First-principles data

Task: estimate the r2SCAN with HSE06 band edges result for an indium dopant on a calcium site (In$_{\mathrm{Ca}}$) in cotunnite-type calcium hydride (in the growth that favours it most) (remark: further charges may be stable).
Answer: formation energy with Fermi level at valence band top (charge +1) 1.41 eV, formation energy with Fermi level at valence band top (charge 0) 3.93 eV and formation energy with Fermi level at valence band top (charge -1) 6.26 eV

Q: What does r2SCAN with HSE06 band edges give for an oxygen vacancy (V$_{\mathrm{O}}$) in lithium orthoniobate (Li$_3$NbO$_4$) [I$\bar{4}$3m] (site 24g at 0.12 0.12 0.64, in the growth that favours it most) (remark: further charges may be stable)?
A: The formation energy with Fermi level at valence band top (charge +2) is -5.65 eV, the formation energy with Fermi level at valence band top (charge +1) is -2.14 eV and the formation energy with Fermi level at valence band top (charge 0) is 2.32 eV.

Q: What does r2SCAN with HSE06 band edges give for a hydrogen interstitial defect (H$_{\mathrm{i}}$) in cesium hexafluorozirconate (Cs$_2$ZrF$_6$) [P$\bar{3}$m1] (in the growth that favours it most)?
A: The formation energy with Fermi level at valence band top (charge +1) is -3.90 eV and the formation energy with Fermi level at valence band top (charge -1) is 8.49 eV.

Task: estimate the r2SCAN with HSE06 band edges result for an aluminum dopant on a silicon site (Al$_{\mathrm{Si}}$) in Ag$_2$BeSiS$_4$ [I$\bar{4}$] (in the growth that favours it most).
Answer: formation energy with Fermi level at valence band top (charge +1) 1.45 eV, formation energy with Fermi level at valence band top (charge 0) 1.33 eV and formation energy with Fermi level at valence band top (charge -1) 1.54 eV

Q: What does r2SCAN+rVV10 with HSE06 band edges give for a hydrogen vacancy (V$_{\mathrm{H}}$) in C$_{32}$H$_{22}$F$_{10}$N$_2$O$_6$ [P$\bar{1}$] (site 2i at 0.26 0.74 0.36, in equilibrium with the phases into which the crystal would decompose) (remark: further charges may be stable)?
A: The formation energy with Fermi level at valence band top (charge +1) is 0.62 eV and the formation energy with Fermi level at valence band top (charge 0) is 1.01 eV.

Task: estimate the r2SCAN with HSE06 band edges result for a lead dopant on an indium site (Pb$_{\mathrm{In}}$) in indium gallium zinc oxide (ZnInGaO$_4$) [R3m] (in the growth that favours it most).
Answer: formation energy with Fermi level at valence band top (charge +1) -1.38 eV and formation energy with Fermi level at valence band top (charge -1) 3.86 eV

Task: estimate the r2SCAN+rVV10 with HSE06 band edges result for an aluminum dopant on a magnesium site (Al$_{\mathrm{Mg}}$) in MgCdSe$_2$ [P$\bar{4}$m2] (in the growth that favours it most) (remark: further charges may be stable).
Answer: formation energy with Fermi level at valence band top (charge +1) -1.73 eV and formation energy with Fermi level at valence band top (charge 0) 0.73 eV

Q: What does r2SCAN with HSE06 band edges give for a terbium vacancy (V$_{\mathrm{Tb}}$) in xenotime terbium phosphate (in the growth that favours it most)?
A: The formation energy with Fermi level at valence band top (charge +1) is 6.27 eV, the formation energy with Fermi level at valence band top (charge -2) is 8.94 eV and the formation energy with Fermi level at valence band top (charge -3) is 11.51 eV.

Task: estimate the r2SCAN+rVV10 with HSE06 band edges result for a chlorine dopant on a fluorine site (Cl$_{\mathrm{F}}$) in C$_{20}$H$_{10}$BF$_2$N$_3$S$_4$ [P$\bar{1}$] (site 2i at 0.09 0.82 0.14, in equilibrium with the phases into which the crystal would decompose).
Answer: formation energy with Fermi level at valence band top (charge 0) 1.08 eV

Q: What does r2SCAN with HSE06 band edges give for N on O's site in alpha-ZnP2O6 [C2/c] (site 8f at 0.15 0.49 0.46, in the growth that favours it most) (remark: further charges may be stable)?
A: The formation energy with Fermi level at valence band top (charge 0) is 2.27 eV and the formation energy with Fermi level at valence band top (charge -1) is 4.74 eV.

Task: estimate the r2SCAN with HSE06 band edges result for a zinc vacancy (V$_{\mathrm{Zn}}$) in ZnBeGe$_2$N$_4$ [I$\bar{4}$] (in equilibrium with the phases into which the crystal would decompose).
Answer: formation energy with Fermi level at valence band top (charge +2) 4.53 eV, formation energy with Fermi level at valence band top (charge -1) 6.42 eV and formation energy with Fermi level at valence band top (charge -2) 8.18 eV

Q: What does r2SCAN with HSE06 band edges give for an oxygen vacancy (V$_{\mathrm{O}}$) in La$_2$ZnPdO$_6$ [P2$_1$/c] (site 4e at 0.34 0.21 0.05, in equilibrium with the phases into which the crystal would decompose)?
A: The formation energy with Fermi level at valence band top (charge +1) is -0.04 eV and the formation energy with Fermi level at valence band top (charge 0) is 1.62 eV.